DFT results

Compound	Symmetry	Method	Reflectivity (450 nm) [%]	Reflectivity (550 nm) [%]	Reflectivity (633 nm) [%]	Reflectivity (650 nm) [%]
ordered Sr2.5Ca0.5Ag	Immm, orthorhombic	r2SCAN	61	65	67	68
Zr2CuAu	Pmma, orthorhombic	r2SCAN	60	57	52	51
Nb7Au	P4/mmm, tetragonal	r2SCAN	56	65	67	67
AuIn6Ge2	P-62m, hexagonal	r2SCAN	81	80	79	79
BaMg4In8	I4/mmm, tetragonal	r2SCAN	78	75	73	73
ZrTa2W	P4/mmm, tetragonal	r2SCAN	52	55	57	57
CaLa7	Fm-3m, cubic	r2SCAN	70	71	70	71
Ca3Cu4Zn2	C2/m, monoclinic	r2SCAN	62	72	69	69